First-principles data

We ran r2SCAN meta-GGA on Pa2Fe3Co [R-3m] and found that its second-largest principal plasma energy ħω_p as a fraction of the largest is 1, its α_sol (flat surface) is 37 %, its visible light transmittance of a film 10 nm thick is 12 %, its LSPR quality factor −ε′/ε″ (λ = 633 nm) is 0.00, its reflectance R at λ = 633 nm is 62 % and its reflectance difference between polarizations at 633 nm is 3 points.

When orthorhombic Y₂Sc₄SiS₅ [Cmmm] is calculated with r2SCAN meta-GGA, the second-largest principal plasma energy ħω_p as a fraction of the largest is 0.98, the α_sol (flat surface) is 49 %, the visible light transmittance of a film 200 nm thick is 0.00 %, the LSPR quality factor −ε′/ε″ (λ = 555 nm) is 0.00, the reflectance R at λ = 555 nm is 25 % and the reflectance difference between polarizations at 555 nm is 4 points.